First-principles data

Formula & Symmetry & Case & Theory & Result \\
\hline
Cs$_2$Pu$_2$F$_7$ & Cmmm & - & r²SCAN+U & size of the spin moment per plutonium atom with spin-orbit interaction included 4.66 μ_B; total spin magnetization with SOC 10.71 μB per formula unit \\
C$_4$H$_{12}$CaO$_{10}$ & P$\bar{1}$ & chlorine on the oxygen site, site 2i at 0.3 0.14 0.4 & r²SCAN+rVV10 with HSE06 band edges & (+1/-1) level relative to the valence band maximum 3.16 eV; (+1/-1) level's depth below the conduction band minimum 2.97 eV \\
Cr(110) on TaN-terminated TaN(0001) (ε-TaN structure) & - & - & r²SCAN+rVV10 & work of interfacial separation per unit area 3.56 J m⁻²; effective work of adhesion min(W$_{sep}$, 2γ_metal) 3.56 J m⁻²; equilibrium contact angle 82 degrees; equilibrium interface separation d$_{eq}$ 1.74 angstrom \\
MgPTe$_3$ & C2/m & - & HSE06 & computed direct gap E$_g$^dir 1.57 eV; computed band gap in the presence of spin-orbit coupling 1.44 eV; computed minimum direct band gap with spin-orbit coupling 1.51 eV \\